DFT results

Cl6CsIn2La (space group R3, No. 146) was studied in r2SCAN+rVV10, where its quadrupole coupling size (La) equals 11.2 MHz and its highest NQR line (La) equals 2.39 MHz.

AsLaNi2P (space group P4/nmm, No. 129) was studied in r²SCAN, where its quadrupole coupling size (As) equals 102 MHz, its highest NQR line (As) equals 51.1 MHz, its field gradient Vzz (P) equals 0.70 ×10²¹ V/m² and its field gradient's asymmetry (P) equals 0.00.